formula, space group, functional, square of the largest thickness-shear coupling factor k [%], largest effective transverse piezoelectric coefficient of a clamped film [C/m2], "largest energy harvesting figure of merit e_31,f²/ε [GPa]"
tetragonal AlTaO4, I41md, r²SCAN, 0.9, 0.41, 0.68
orthorhombic CuGaSeS, I212121, r²SCAN, 0.0, 0.03, 0
MgNiP2O7, C2, PBEsol+U, 3.4, 0.68, 4.3
BaZnSnF6, P3, r²SCAN, 12.9, 1.99, 9.0
Y2Ag2SeS3, Cm, r²SCAN, 0.5, 0.33, 0.75
rhombohedral BiMg2AlO6, R3, r²SCAN, 0.8, 0.33, 0.93
tetragonal Mg2CdZnSe4, I-42m, r2SCAN+rVV10 and r2SCAN, 2.1, 0.21, 0.6
tetragonal ZnInAlSe4, I-4, r2SCAN+rVV10 and r2SCAN, 1.1, 0.19, 0.42
tetragonal MgZrNi2Sb2, I-42d, r²SCAN, 0.1, 0.16, 0.12
orthorhombic ordered Hg0.5Cd0.5Te, Pmn21, r2SCAN+rVV10 and r2SCAN, 0.4, 0.16, 0.2
hexagonal Ba3V2O3S4, P63, r2SCAN and PBEsol+U, 1.6, 0.35, 0.7
rhombohedral KIO3, R3m, r²SCAN, 36.1, 0.40, 1.1
ScSnTaO6, P42nm, r²SCAN, 0.3, 0.39, 0.79
Nd3MnAlS7, P63, r2SCAN and HSE06, 15.6, 1.16, 6.8
monoclinic Cu2SiS3, Cc, r²SCAN, 0.3, 0.11, 0.14
MnMoTeO6, P21212, r2SCAN+U+rVV10 and HSE06, 1.5, 0.41, 0.9
wurtzite ZnS, -, r²SCAN, 0.6, 0.20, 0.5
cubic ordered InAs0.75P0.25, P-43m, r2SCAN+rVV10 and r2SCAN, 0.1, 0.06, 0
defect chalcopyrite HgGa2S4, -, r²SCAN, 3.8, 0.38, 1.4